DFT results

PBE+D3 gives Cl4 Ga1 Hg1 (P-1, triclinic) a volume of the unit cell of 326.8 Å³ and a number of formula units Z of 2.

PET-OMAD-S (machine-learned potential) gives Ag2 S1 Se2 Ti1 (Cmc21, orthorhombic) a unit cell volume (Z = 4) of 549.9 Å³.

mBEEF gives Cd2 Hf1 Zn3 (P4/mmm, tetragonal) a unit cell volume of 106.9 Å³ and a number of atoms in the cell of 6.

r2SCAN meta-GGA predicts that Ir1 O6 Rh1 Sr2 (C2/m, monoclinic) has a conventional cell volume (20 atoms) of 245.2 Å³ and a volume per atom of 12.26 Å³.

rVV10 predicts that NbPtS3Se (Pm) has a unit cell volume of 121.7 Å³ and a number of atoms in the cell of 6.

rMS-RPBEl predicts that TiV2 (Fd-3m) has a cell volume V (Z = 8) of 359.9 Å³ and a volume per atom of 14.99 Å³.

MACE-MPA-0 (machine-learned potential) predicts that Cd2 Hg3 S1 Se4 (R3m, rhombohedral) has a conventional cell volume (hexagonal axes) of 898.7 Å³ and a number of formula units Z of 3.

rev-vdW-DF2 predicts that Cu1 Ge1 O2 (P4/nmm, tetragonal) has a cell volume V (Z = 2) of 107.2 Å³.

MACE-MPA-0 (machine-learned potential) gives Cd2 Cu1 Mg2 O6 Zn1 (Cm, monoclinic) a cell volume of 326.4 Å³ and a number of atoms in the cell of 24.

SevenNet-l3i5+D3(BJ) (machine-learned potential) gives Ge1 O8 Pb1 Si2 (C2, monoclinic) a volume of the conventional unit cell (Z = 2) of 357.1 Å³ and a volume per atom of 14.88 Å³.

optB86b-vdW predicts that Cr1 O4 Pb1 (P21/c, monoclinic) has a cell volume V of 352.3 Å³ and a number of atoms in the cell of 24.

SevenNet-0 (machine-learned potential) gives Ga1 N8 Sc6 Y1 (P-1, triclinic) a volume of the unit cell (Z = 1) of 188.4 Å³.